[r2SCAN] rhombohedral Pd6Pt9P2 (No. 148): total spin moment = 0.00 μB/formula unit
[r2SCAN] monoclinic ScMn4B3O10 (No. 8): total spin moment = 0.00 μB/formula unit
[r2SCAN] half-Heusler ZrNiSn (F-43m): total spin moment = 0.00 μB/formula unit
[PBEsol] tetragonal Sr2PbRuO6 (No. 123) (remark: doubtful; another spin order may be lower): total spin moment = 2.52 μB/formula unit
[r2SCAN+rVV10] tetragonal Rb2FeAuCl6 (No. 139): total spin moment = 0.00 μB/formula unit
[r2SCAN] cubic AuPbBi (No. 216): total spin moment = 0.00 μB/formula unit
[r2SCAN] triclinic AgCd15Be8O24 (No. 1) (remark: the magnetic order is undecided): total spin moment = 1.00 μB/formula unit
[r2SCAN] monoclinic Al3O3(PO4) (No. 14): total spin moment = 0.00 μB/formula unit